| crystal | symmetry | case | method | calculated E_gap [eV] | observed |
|---|---|---|---|---|---|
| LaNiCu2 | R3m, No. 160 | - | WC | 0.0 | - |
| Ca4O(PO4)2 (TTCP) | P2_1, No. 4 | - | HSE06 | 6.2 | - |
| Pu2HBr3 | C2/m | - | HSE06 | 0.2 | - |
| PtAg2Cu3 | P2/m, No. 10 | on the lattice of NiAg2Cu3 | r2SCAN | 0.0 | - |
| Mg2PSe | Cm, No. 8 | - | HSE06 | 1.9 | - |
| Ba3PtIn | C2/m, No. 12 | - | r2SCAN | 0.0 | - |
| Ni0.062Pb0.938S | Fm-3m, No. 225 | configurationally random alloy | HSE06 | 0.9 | - |
| Sr3BrCl5 | C2/m | - | HSE06 | 6.3 | - |
| La3Te4Br | Pnma, No. 62 | - | r²SCAN+rVV10 | 0.2 | - |
| TiPtAuZn | I-4m2, No. 119 | - | HISS+SOC | 0.0 | - |
| RbAg2U2S6 | P-1 | - | r²SCAN+rVV10 | 0.1 | - |
| MoTe2 (molybdenum ditelluride) | P-6m2, No. 187 | at 2 GPa | r²SCAN+rVV10 | 0.8 | MoTe2 (2H, P63/mmc) at ambient pressure: band gap = 1.0 eV (indirect, bulk) |
| CaNiAl | - | film, in (010) orientation,, about 8 Å thick (on the ordered crystal's own axes) | HSEsol | 0.0 | - |
| CrRu3Ir12 | P4/mmm | - | HSE06 | 0.0 | - |
| LiTlZn2O4 | I-42m, No. 121 | - | r2SCAN | 0.8 | - |
| Al4B3P3As4 | R3m, No. 160 | - | HSE06 | 1.3 | - |